First-principles data

Ga3AlSb4 (space group P-43m) was studied in r²SCAN+rVV10, where its G equals 34.1 GPa, its E-modulus equals 85.0 GPa, its Poisson's ratio (μ) equals 0.25, its calculated density equals 5.24 g/cm3, its bulk modulus equals 56.2 GPa and its Ranganathan–Ostoja-Starzewski anisotropy index equals 0.44.
Fe2Al3Si (space group #227) was studied in r2SCAN, where its G equals 94.9 GPa, its E-modulus equals 231 GPa, its Poisson's ratio (μ) equals 0.22, its calculated density equals 4.75 g/cm3, its bulk modulus equals 136 GPa and its Ranganathan–Ostoja-Starzewski anisotropy index equals 0.02.
Within r2SCAN, Zr3Ni6Zn2 (space group Im-3m) is found to have a G of 74.0 GPa, an E-modulus of 191 GPa, a Poisson's ratio (μ) of 0.29, a calculated density of 8.13 g/cm3, a bulk modulus of 153 GPa and a Ranganathan–Ostoja-Starzewski anisotropy index of 0.42.
Within r²SCAN+rVV10, WMoS4 (space group P-6m2) is found to have a G of 34 GPa and an E-modulus of 85 GPa.
Within r2SCAN, AgGaTe2 (space group #122) is found to have a G of 18 GPa and an E-modulus of 47 GPa.
spinel ZnV2S4 was studied in r2SCAN, where its G equals 37 GPa and its E-modulus equals 97 GPa.
Y2RuSnC (space group P4/mmm) was studied in r2SCAN, where its G equals 51.8 GPa, its E-modulus equals 135 GPa, its Poisson's ratio (μ) equals 0.30, its calculated density equals 6.88 g/cm3, its bulk modulus equals 109 GPa and its Ranganathan–Ostoja-Starzewski anisotropy index equals 1.7.
LaNiIn4 (space group #63) was studied in r2SCAN, where its G equals 36 GPa and its E-modulus equals 93 GPa.
LaGeH (space group #62) was studied in r2SCAN, where its G equals 49 GPa and its E-modulus equals 121 GPa.
MnPt11Ge24 (space group #10) was studied in r2SCAN, where its G equals 60 GPa and its E-modulus equals 156 GPa.
IrPt3Sn4 (space group #10) was studied in r2SCAN, where its G equals 52.4 GPa, its E-modulus equals 141 GPa, its Poisson's ratio (μ) equals 0.34, its calculated density equals 13 g/cm3, its bulk modulus equals 150 GPa and its Ranganathan–Ostoja-Starzewski anisotropy index equals 1.5.
Nb2VC2 (space group C2/m) was studied in PBEsol, where its G equals 140 GPa and its E-modulus equals 352 GPa.
AcPtAs (space group P213) was studied in r2SCAN, where its G equals 15 GPa and its E-modulus equals 41 GPa.
AgCuIn2Sn2S8 (space group C2221) was studied in r²SCAN+rVV10, where its G equals 28 GPa and its E-modulus equals 75 GPa.
La6ZnAl3 (space group P21/m) was studied in r2SCAN, where its G equals 15.0 GPa, its E-modulus equals 39.8 GPa, its Poisson's ratio (μ) equals 0.33, its calculated density equals 5.66 g/cm3, its bulk modulus equals 38.6 GPa and its Ranganathan–Ostoja-Starzewski anisotropy index equals 3.9.
Co2Ni4Zn (space group C2/m) was studied in r2SCAN, where its G equals 88.7 GPa, its E-modulus equals 232 GPa, its Poisson's ratio (μ) equals 0.31, its calculated density equals 9.12 g/cm3, its bulk modulus equals 201 GPa and its Ranganathan–Ostoja-Starzewski anisotropy index equals 1.5.